{"compound": "Ni12Si7", "space_group": "R-3m", "method": "DFT-PBE", "cell volume (hexagonal axes) [Å³]": 707.4, "number of formula units Z": 3, "volume per atom [Å³]": 12.41}
{"compound": "face-centered cubic Cd", "method": "DFT-PBEsol", "cell volume (4 atoms) [Å³]": 83.86}